Crystal & Space group & experiment & Method & Result \\
\hline
H2 Na2 Ni3 O10 P2 & C2/m, no. 12 & - & r2SCAN+U & vibrational entropy (50 K) 21 J/(mol K); vibrational entropy (100 K) 82 J/(mol K); vibrational entropy (200 K) 211 J/(mol K); vibrational entropy (298 K) 323 J/(mol K); vibrational entropy (600 K) 576 J/(mol K); vibrational entropy (1000 K) 790 J/(mol K) \\
Hf2AlB2 & Cmmm & - & r²SCAN & energy above hull 82 meV/atom; cohesive energy 6.49 eV/atom; states at Fermi level 0.23 per eV per atom; unenhanced Sommerfeld coefficient 2.75 mJ/(mol K²); density 10.25 g/cm³; formation energy with spin-orbit coupling -0.751 eV/atom \\
Al2 Co2 Ga1 & P-3m1, no. 164 & - & PBEsol+DMFT & electronic heat capacity coefficient γ 15.515 mJ/(mol K²) \\
Al1 B1 N2 & Pmn2_1, no. 31 & - & PBEsol & lowest optical phonon at the zone centre (negative if imaginary) 280.1 cm⁻¹; mean linear thermal expansion coefficient at 300 K 3.231 10⁻⁶/K; mean Grüneisen parameter at 300 K 0.919; heat capacity at constant pressure at 300 K 51.40 J/(mol K); entropy at 298.15 K 30.668 J/(mol K) \\
Mg1 Ti1 Zr1 & Cmcm, no. 63 & - & r²SCAN & energy above hull 53 meV/atom; cohesive energy 3.99 eV/atom; states at Fermi level 0.64 per eV per atom; unenhanced Sommerfeld coefficient 4.50 mJ/(mol K²); density 4.27 g/cm³ \\
MgHf2Ga9 & P4/mmm & - & r²SCAN & energy above hull 73 meV/atom; cohesive energy 3.57 eV/atom; states at Fermi level 0.39 per eV per atom; unenhanced Sommerfeld coefficient 10.9 mJ/(mol K²); density 8.20 g/cm³; formation energy with spin-orbit coupling -0.240 eV/atom \\
Cd1 Li1 Ni4 & F-43m, no. 216 & - & r²SCAN & energy above hull 86 meV/atom; cohesive energy 3.54 eV/atom; states at Fermi level 0.61 per eV per atom; unenhanced Sommerfeld coefficient 8.64 mJ/(mol K²); density 7.77 g/cm³ \\
Ag5 Mg6 Rh1 & Immm, no. 71 & - & r²SCAN & energy above hull 10 meV/atom; cohesive energy 2.76 eV/atom; states at Fermi level 0.31 per eV per atom; unenhanced Sommerfeld coefficient 8.8 mJ/(mol K²); density 6.26 g/cm³ \\
Au1 Ni2 Sc1 & P4/mmm, no. 123 & - & r²SCAN & energy above hull 63 meV/atom; cohesive energy 4.67 eV/atom; states at Fermi level 0.20 per eV per atom; unenhanced Sommerfeld coefficient 1.84 mJ/(mol K²); density 10.59 g/cm³; formation energy with spin-orbit coupling -0.501 eV/atom \\
monoclinic NbTe2 & C2/m, no. 12 & band gap 0 eV (a metal, no gap), Sommerfeld coefficient 3 mJ/(mol K²) & r2SCAN+DMFT at 600 K with a fixed double counting, paramagnetic & paramagnet's gap by DMFT 0.0 eV; mass enhancement by DMFT 1.10; electronic heat capacity coefficient γ by DMFT, per formula unit 2.9 mJ/(mol K²); largest instantaneous local moment along one axis by DMFT 1.72 μB; paramagnet's largest lasting local moment along one axis by DMFT 0.10 μB \\
C1 Mg1 N2 & R-3m, no. 166 & - & r2SCAN, harmonic, at constant volume & harmonic heat capacity at 298 K by r2SCAN 63.6 J/(mol K) \\
Ba1 In1 Pd2 & R-3m, no. 166 & - & r²SCAN & energy above hull 10 meV/atom; cohesive energy 3.85 eV/atom; states at Fermi level 0.50 per eV per atom; unenhanced Sommerfeld coefficient 4.76 mJ/(mol K²); density 7.43 g/cm³ \\
Mg1 Rh2 Zr1 & P4/mmm, no. 123 & - & r²SCAN & energy above hull 21 meV/atom; cohesive energy 5.40 eV/atom; states at Fermi level 0.15 per eV per atom; unenhanced Sommerfeld coefficient 1.44 mJ/(mol K²); density 8.29 g/cm³ \\
As1 Br1 Gd2 I1 & P3m1, no. 156 & - & r2SCAN+rVV10 & energy above hull 2 meV/atom; cohesive energy 4.72 eV/atom; states at Fermi level 0.35 per eV per atom; unenhanced Sommerfeld coefficient 4.10 mJ/(mol K²); density 6.50 g/cm³; formation energy with spin-orbit coupling -1.804 eV/atom \\
Al1 Co2 W1 & P4/mmm, no. 123 & - & r²SCAN & energy above hull 65 meV/atom; cohesive energy 5.46 eV/atom; states at Fermi level 0.30 per eV per atom; unenhanced Sommerfeld coefficient 2.84 mJ/(mol K²); density 11.02 g/cm³; formation energy with spin-orbit coupling -0.197 eV/atom \\
Ag1 Hg2 O4 P1 & Pbam, no. 55 & - & r²SCAN & vibrational entropy (50 K) 44.0 J/(mol K); vibrational entropy (100 K) 96.8 J/(mol K); vibrational entropy (200 K) 175.2 J/(mol K); vibrational entropy (298 K) 231.2 J/(mol K); vibrational entropy (600 K) 349.6 J/(mol K); vibrational entropy (1000 K) 444.8 J/(mol K) \\